Simulation summary

## K₂CdPdO₄ [P2/m, #10]
r2SCAN results
V/N: 14 A^3/atom

## Ba8Pd3Pt2 [C2/m]
r2SCAN results
V/N: 42 A^3/atom

## Ac₃Mg₂VO₉ [P-3m1, #164]
r2SCAN results
V/N: 12 A^3/atom

## HfZrIr3Ni3 [Pmm2], 1 + 1 superlattice
MACE-MPA-0 (machine-learned potential) results
V/N: 15 A^3/atom

## mückeite (BiCuNiS₃)
r2SCAN results
V/N: 19 A^3/atom

## SnB₂MoO₆ [R-3, #148]
PBEsol results
V/N: 11 A^3/atom

## ScTlTe3 [Cmc21]
HSE06+D3(BJ) results
V/N: 31 A^3/atom

## Sr₂PtAuGa₄ [Amm2, #38]
r2SCAN results
V/N: 22 A^3/atom

## Co₂Mn₀.₂₅Zr₀.₇₅Sn [Fm-3m, #225], randomly substituted solid solution
r2SCAN results
V/N: 15 A^3/atom

## Pd₂Te₃ [R-3m, #166]
rev-vdW-DF2 results
V/N: 24 A^3/atom

## InGa₂P₂Sb [Imm2, #44]
HSE06 results
V/N: 25 A^3/atom

## La4Ru4Si3Ge [I4mm], at 0.5 GPa
r2SCAN+SOC results
V/N: 22 A^3/atom

## Cs₂SrPbSb₂ [Ibam, #72]
r2SCAN+rVV10 results
V/N: 45 A^3/atom

## Ga2NP [Pmc21]
r2SCAN+D3(BJ)-ATM results
V/N: 15 A^3/atom

## IrCoCu₂Al₆ [P3m1, #156]
MACE-MPA-0 (machine-learned potential) results
V/N: 15 A^3/atom

## CsPtIrTe₃ [C2/m, #12]
r2SCAN results
V/N: 31 A^3/atom